First-principles data

formula  space group  system  method  remark  result
SnIr₂La₅  I4/mcm  -  r²SCAN  -  hull distance 6 meV atom⁻¹; atomization energy per atom 5.43 eV/atom; electronic DOS g(E_F) 0.89 per eV per atom; band value of the electronic specific heat coefficient 16.72 mJ/(mol K²); crystallographic density D_x 8.47 g/cm³; heat of formation with spin-orbit effects included -0.776 eV/atom
MnFr₃H₆  Fm-3m  -  r²SCAN  -  hull distance 46 meV atom⁻¹; electronic DOS g(E_F) 0.21 per eV per atom; band value of the electronic specific heat coefficient 4.9 mJ/(mol K²); crystallographic density D_x 5.71 g/cm³; heat of formation with spin-orbit effects included -0.148 eV/atom
amorphous Ge₃As₄Se₃  -  -  r2SCAN+rVV10  a learned potential made the glass  lattice vibrational entropy at 300 K 4.57 k_B per atom; energy of zero-point motion 28.7 meV atom⁻¹
Al₄Cu₈La  I4/mmm  -  r²SCAN  -  hull distance 124 meV atom⁻¹; atomization energy per atom 4.02 eV/atom; electronic DOS g(E_F) 0.40 per eV per atom; band value of the electronic specific heat coefficient 12.2 mJ/(mol K²); crystallographic density D_x 6.65 g/cm³
Ni₄PdCo  P3m1  +1.2% uniaxial strain along [11-20]  PBEsol+DMFT  -  linear specific heat coefficient γ 115.50 mJ/(mol K²)
Ga₂Cu₄Zr₃  C2/m  -  r²SCAN  -  hull distance 59 meV atom⁻¹; atomization energy per atom 4.62 eV/atom; electronic DOS g(E_F) 0.60 per eV per atom; band value of the electronic specific heat coefficient 12.60 mJ/(mol K²); crystallographic density D_x 7.62 g/cm³
Ag₄MgCa₅  P4/mmm  -  r²SCAN  -  hull distance 41 meV atom⁻¹; atomization energy per atom 2.59 eV/atom; electronic DOS g(E_F) 0.90 per eV per atom; band value of the electronic specific heat coefficient 21.2 mJ/(mol K²); crystallographic density D_x 4.15 g/cm³
BiCuBaAs  P4/nmm  -  r2SCAN+rVV10  -  hull distance 38 meV atom⁻¹; atomization energy per atom 3.66 eV/atom; electronic DOS g(E_F) 0.51 per eV per atom; band value of the electronic specific heat coefficient 4.76 mJ/(mol K²); crystallographic density D_x 7.39 g/cm³; heat of formation with spin-orbit effects included -0.671 eV/atom